Calculated properties

GGA-PBEsol predicts that trigonal CdPb2Te3 (P-3m1) has a Hill shear modulus of 19.39 GPa, a VRH-averaged elastic modulus E of 51.33 GPa, an elastic tensor component C11 of 73.02 GPa, an elastic tensor component C12 of 33.88 GPa, an elastic tensor component C13 of 38.98 GPa and an elastic tensor component C33 of 65.87 GPa.

r2SCAN+rVV10 gives TlCaI3 (Pnma) a total (electronic + ionic) dielectric constant of 13.2.